Computed values

With r²SCAN, we obtain for Ca2SbO3(OH)3 in Cm a cell volume V (Z = 2) of 281.8 Å³ and a volume per atom of 11.74 Å³.
With r²SCAN, we obtain for orthorhombic copper cobalt zirconium sulfide CuCoZrS₄ in #74 a unit cell volume (28 atoms) of 500.6 Å³ and a volume per atom of 17.88 Å³.
Calculations on cubic strontium titanium trioxide in #221 with PBEsol yield a conventional cell volume of 58.98 Å³ and a number of formula units Z of 1.
With PBEsol, we obtain for YAlO3 in R32 a unit cell volume (hexagonal axes) of 339.4 Å³ and a number of formula units Z of 6.
Calculations on orthorhombic boron nitride in #42 with optB88-vdW yield a cell volume V (Z = 4) of 71.44 Å³ and a volume per atom of 8.930 Å³.
Calculations on tetragonal Pt₄Sr₂GeSb₃ in #115 with PBEsol yield a unit cell volume (10 atoms) of 220.1 Å³.
With r²SCAN, we obtain for cubic Zr-Co-Ni-Zn compound ZrCoNiZn in #216 a unit-cell volume (Z = 4) of 217.9 Å³.
Calculations on hexagonal Y-Rh-Au compound Y₃Rh₂Au₃ in #189 with r²SCAN yield a volume of the conventional unit cell (Z = 1) of 165.3 Å³ and a volume per atom of 20.66 Å³.
With PET-MAD-S 1.6 (machine-learned potential), we obtain for trigonal RbCsTeF₆ in #143 a conventional cell volume of 167.6 Å³ and a number of formula units Z of 1.
Calculations on monoclinic gallium aluminum indium antimonide GaAlIn₂Sb₄ in #8 with HISS+SOC yield a volume of the unit cell of 501.9 Å³ and a number of formula units Z of 2.
With PET-OMat-S (machine-learned potential), we obtain for rhombohedral Al₂NP in #160 a cell volume V (hexagonal axes) of 182.5 Å³ and a number of formula units Z of 3.
With PET-MAD-S 1.6 (machine-learned potential), we obtain for cubic caesium lead bromide in #221 a unit-cell volume (5 atoms) of 209.3 Å³ and a volume per atom of 41.85 Å³.